First-principles data

At the r2SCAN+U+rVV10 level, orthorhombic K5TiCl8 (Cmmm) shows a fully spin-polarised energy range at the top of the valence band of 1.72 eV and an energy separation between the spin-up and spin-down conduction band minima of 0.65 eV. At the r2SCAN+rVV10 level, monoclinic C6H9GdO9 (P21) shows a fully spin-polarised energy range at the top of the valence band of 0.03 eV and an energy separation between the spin-up and spin-down conduction band minima of 0.51 eV.